Simulation summary

Calculations on a (121)-oriented tetragonal AgCuHgGeTe4 surface in #82 with r2SCAN+rVV10 yield a specific surface energy of 0.46 J m-2.
Calculations on the (100) surface of PrRhGe3 in I4mm with DFT (r2SCAN) yield a specific surface energy of 1.00 J m-2.
Calculations on the (100) surface of Zr21S8 in I4/m with DFT (r2SCAN) yield a specific surface energy of 1.56 J m-2.
Calculations on a (001)-oriented monoclinic Zn3Mn3O8 surface in #12 (half a plane of Mn termination above Zn) with DFT (r2SCAN) yield a specific surface energy of 1.29 J m-2.
Calculations on the (101) face of low cristobalite (SiO2) with DFT (r2SCAN) yield a specific surface energy of 1.71 J m-2. Experimentally, SiO2 (phase not stated) has a mean surface energy of 0.307 J/m² (silica).
Calculations on a (01-12)-oriented trigonal K3YV2O8 surface in #164 (O termination above KO) with DFT (r2SCAN) yield a specific surface energy of 0.51 J m-2.
With DFT (r2SCAN), we obtain for a (0001)-oriented rhombohedral Ta5W2 surface in #166 a specific surface energy of 3.09 J m-2.
Calculations on a (110)-oriented tetragonal GeTe2 surface in #122 (thickness t = 20.5 Å) with SCAN+rVV10 (remark: doubtful: it includes the strain energy of another functional's geometry) yield a specific surface energy of 0.45 J m-2.